First-principles data

| Crystal | Space group | System | Method | Remark | Result |
|---|---|---|---|---|---|
| BiCd4O(BO3)3 | No. 8 | - | DFT-r2SCAN | - | electron mass (at 4° from the normal to the ab plane) 0.64 m_e; electron mass (at 4° from a) 1.4 m_e; electron mass (along b) 1.8 m_e |
| CaAcAl3O7 | No. 4 | - | DFT-r2SCAN | - | calculated least direct gap 4.85 eV; calculated band gap with spin-orbit coupling 4.72 eV |
| Cu2Mg(PO4)2 | No. 1 | - | DFT-r2SCAN | - | bulk over shear modulus 1.82; longitudinal sound speed 6.29 km/s; transverse sound speed 3.55 km/s; mean sound speed 3.95 km/s; Debye temperature 529 K; minimum lattice thermal conductivity 1.5 W/(m K) |
| film of HoTe(100) on TlInTe2(211) | - | - | r2SCAN+rVV10 | - | shortest distance across 2.94 Å; interface dipole -1.11 eV |
| Mn4Ni15Ga | No. 123 | - | DFT-r2SCAN | - | field gradient Vzz (Ga) 0.03 ×10²¹ V/m² |
| SrAgP | No. 194 | Sr 3d5/2 level | DFT-HSE06 | - | binding energy from the valence band top 132.72 eV |
| Y2Zr2O5S2 | No. 139 | - | DFT-r2SCAN | - | bulk over shear modulus 2.59; longitudinal sound speed 6.77 km/s; transverse sound speed 3.42 km/s; mean sound speed 3.83 km/s; Debye temperature 447 K; minimum lattice thermal conductivity 1.2 W/(m K) |
| Sc3InS6 | No. 146 | - | MACE-MPA-0 (machine-learned potential) | - | elastic constant C44 32.36 GPa; Poisson's ratio (Hill average) 0.327 |
| Ba3W2O9 | No. 167 | W-site Re, 1 in 4 | DFT-PBEsol | doubtful: the cell isn't fully relaxed | net spin moment of the cell 1 μB; largest spin moment on one atom 0.391 μB |
| Dy2PdGe | No. 11 | (11-2) facet | DFT-r2SCAN | - | surface energy 1.09 J/m2 |
| Ni3GaAl2 | P4/mmm | - | DFT-r2SCAN | - | elastic constant (C11) 222 GPa; elastic constant (C12) 157 GPa; elastic constant (C13) 156 GPa; elastic constant (C33) 224 GPa; elastic constant (C44) 123 GPa; elastic constant (C66) 124 GPa |
| Al5C3N | P63/mmc | N on Al's site, site 4f at 1/3 2/3 0.05, in the growth that favours it most | r2SCAN with HSE06 band edges | further charges may be stable | formation energy with Fermi level in mid gap 5.74 eV |